Computed values

When CrGeO3(OH) (space group Cc) is calculated with r2SCAN meta-GGA, the magnetic moment is 0.00 μB per formula unit.
We ran PBEsol+SOC on Fe₁₀CoPd (space group C2/m) (remark: another spin order may be lower) and found that its magnetic moment is 27.85 μB per formula unit.
When HfTiH₃ (space group Cmme) is calculated with r2SCAN meta-GGA (remark: the magnetic order is undecided), the magnetic moment is 0.4 μB per formula unit.
When Mn₃OF₅ (space group C2/m) is calculated with r2SCAN+U, the magnetic moment is 0.00 μB per formula unit.
We ran DFT (PBEsol) on YHfFe₂Co₂ (space group Imm2) (remark: another spin order may be lower) and found that its magnetic moment is 4.96 μB per formula unit.
We ran r2SCAN meta-GGA on Li₂WO₄ (space group I4̄2d) and found that its magnetic moment is 0.00 μB per formula unit.
When Hf₂ZrO₆ (space group P4₂/nmc) is calculated with HSE06 hybrid DFT, the magnetic moment is 0.00 μB per formula unit.
We ran HSE06 hybrid DFT on CuGaSe₂ (space group Pmc2₁) and found that its magnetic moment is 0.00 μB per formula unit.
When rhombohedral V₂O₃ is calculated with DFT (PBEsol) (remark: other calculations of this phase find no net moment), the magnetic moment is 2.18 μB per formula unit.
We ran r2SCAN meta-GGA on Ti2MnFeIr2Al2 (space group P-4m2) and found that its magnetic moment is 2.12 μB per formula unit.
When CoFeVO₅ (space group Pnma) is calculated with r2SCAN+U, the magnetic moment is 2.0 μB per formula unit.
When VSnO₄ (space group Pmn2₁) is calculated with DFT (PBEsol) (remark: another spin order may be lower), the magnetic moment is 1.00 μB per formula unit.
When CuPt-ordered InGaSb₂ (space group R3m) is calculated with HSEsol, the magnetic moment is 0.00 μB per formula unit.
When Hf2TiCrN4 (space group Imma) is calculated with DFT (PBEsol) (remark: another spin order may be lower), the magnetic moment is 1.02 μB per formula unit.
When LaMnFeSi₂ (space group I4̄m2) is calculated with HSE06 hybrid DFT (remark: other calculations of this phase find no net moment), the magnetic moment is 6.57 μB per formula unit.
When Ti₂ZnAl (space group P4/mmm) is calculated with DFT (PBEsol), the magnetic moment is 0.00 μB per formula unit.
We ran HSE06 hybrid DFT on LiLaO(OH)2 (space group P21/m) and found that its magnetic moment is 0.00 μB per formula unit.
When SiP₂N₄S (space group Pmmn) is calculated with r2SCAN+rVV10, the magnetic moment is 0.00 μB per formula unit.
When RbNaTl2Te4 (space group I422) is calculated with r2SCAN+rVV10, the magnetic moment is 0.00 μB per formula unit.
We ran r2SCAN+rVV10 on K₄PbF₆ (space group R3̄c) and found that its magnetic moment is 0.00 μB per formula unit.
When L12 ScAl₃ (space group Pm3̄m) is calculated with DFT (PBE), the magnetic moment is 0.00 μB per formula unit.
When NaCuMgTe2 (space group P3m1) is calculated with HSEsol, the magnetic moment is 0.00 μB per formula unit.
When LiIrS2 (space group P-3m1) is calculated with r2SCAN+rVV10, the magnetic moment is 0.00 μB per formula unit.
When Ce₂HfN₂S₂ (space group I4/mmm) is calculated with PBEsol+SOC (remark: another spin order may be lower), the magnetic moment is 1.85 μB per formula unit.
When TiRhCoGa (space group I-4m2) is calculated with HISS, the magnetic moment is 0.00 μB per formula unit.
We ran r2SCAN+rVV10 on Cu₃HgS₈ (space group R3̄) and found that its magnetic moment is 0.00 μB per formula unit.
We ran rev-vdW-DF2 on Mn4GaGe (space group Cmcm) (remark: another spin order may be lower) and found that its magnetic moment is 11.17 μB per formula unit.
When Cs₂HgSn₂ (space group P4̄2m) is calculated with r2SCAN meta-GGA, the magnetic moment is 0.00 μB per formula unit.
When Zr₂Fe₃Al (space group R3̄m) is calculated with revTPSS, the magnetic moment is 3.74 μB per formula unit.
When ZnFeOCl₃ (space group Pmm2) is calculated with r2SCAN+U+rVV10, the magnetic moment is 0.00 μB per formula unit.
We ran HSE06 hybrid DFT on Y13HfGe7Se7 (space group P-1) and found that its magnetic moment is 0.00 μB per formula unit.
We ran DFT (PBE) on PrY (space group R3̄m) (remark: not the ground state) and found that its magnetic moment is 2.65 μB per formula unit.